Simulation summary

With DFT-r2SCAN, we obtain for In2GaAs3 (space group Imm2) a lowest Γ-point phonon frequency excluding acoustic modes (imaginary reported as negative) of 55.67 1/cm, an average lattice thermal conductivity at 300 K of 17.17 W m⁻¹ K⁻¹ and an average κ_L at 300 K (isotopically pure) of 17.23 W m⁻¹ K⁻¹.
Calculations on boron triiodide (BI3) (space group P63/m, #176) with HSE06+D3 yield a lowest Γ-point phonon frequency excluding acoustic modes (imaginary reported as negative) of 17.75 1/cm.
With DFT-PBEsol, we obtain for Ti3SeS (space group Cmcm, #63) (on the lattice of Zr3SeS) a lowest Γ-point phonon frequency excluding acoustic modes (imaginary reported as negative) of 68.24 1/cm.
With MACE-MPA-0 (machine-learned potential), we obtain for PtCuGaCd (space group F-43m) a lowest Γ-point phonon frequency excluding acoustic modes (imaginary reported as negative) of 73.37 1/cm.
With SevenNet-0 (machine-learned potential), we obtain for Pd3Ir3GeSi2 (space group P-6) a lowest Γ-point phonon frequency excluding acoustic modes (imaginary reported as negative) of 54.79 1/cm.
With DFT-r2SCAN, we obtain for LaCa4B3O10 (space group Cm, #8) (at 2.5 GPa) a lowest Γ-point phonon frequency excluding acoustic modes (imaginary reported as negative) of 24.53 1/cm, a ⟨ε_∞⟩ of 3.073 and a n_∞ (orientational average) of 1.753.
Calculations on BaCsCl3 (space group P4/mbm, #127) (on the lattice of CsSrCl3) with DFT-r2SCAN yield a lowest Γ-point phonon frequency excluding acoustic modes (imaginary reported as negative) of -44.73 1/cm, a ⟨ε_∞⟩ of 2.613, a n_∞ (orientational average) of 1.617 and a refractive index difference n_e − n_o of 0.032.
With DFT-PBEsol, we obtain for Ba4ZnCd (space group Cmmm) (-3% biaxial strain in the (001) plane) a lowest Γ-point phonon frequency excluding acoustic modes (imaginary reported as negative) of 38.18 1/cm.
Calculations on Ir3CoSb4Te4 (space group R3, #146) (+2.4% biaxial strain in the (0001) plane) with DFT-r2SCAN yield a lowest Γ-point phonon frequency excluding acoustic modes (imaginary reported as negative) of 90.13 1/cm.
Calculations on AlB3P2Sb2 (space group Cmm2, #35) (at 6 GPa) with DFT-HSE06 yield a lowest Γ-point phonon frequency excluding acoustic modes (imaginary reported as negative) of 106.1 1/cm.
With HISS, we obtain for Nb2V (space group I4/mmm, #139) (on the lattice of VMo2) a lowest Γ-point phonon frequency excluding acoustic modes (imaginary reported as negative) of 173.3 1/cm.
With DFT-PBEsol, we obtain for V4GeTe8 (space group F-43m, #216) a lowest Γ-point phonon frequency excluding acoustic modes (imaginary reported as negative) of 67.33 1/cm.
Calculations on Mg2Sc2Au2AgZn (space group P-4m2) with DFT-PBEsol yield a lowest Γ-point phonon frequency excluding acoustic modes (imaginary reported as negative) of 43.42 1/cm, an e-ph resistivity at 300 K (I ∥ ab) of 19.39 micro-ohm cm, an e-ph resistivity at 300 K (I ∥ c) of 20.14 micro-ohm cm, a λ_e-ph of 0.402 and an electron mean free path at 300 K of 6.239 nm.
Calculations on BiNaKFr (space group P-3m1, #164) with PET-MAD-S 1.6 (machine-learned potential) yield a lowest Γ-point phonon frequency excluding acoustic modes (imaginary reported as negative) of 23.70 1/cm.
With DFT-r2SCAN, we obtain for Ti2GeC MAX phase a lowest Γ-point phonon frequency excluding acoustic modes (imaginary reported as negative) of 97.60 1/cm.
With PET-OMAD-S (machine-learned potential), we obtain for HgAg2SiSe2Te2 (space group Fmm2, #42) a lowest Γ-point phonon frequency excluding acoustic modes (imaginary reported as negative) of 15.81 1/cm.